compound	space group	method	magnetic moment per formula unit [μB]
LaRuMnSi2	I-4m2, tetragonal	PBEsol+SOC	2.51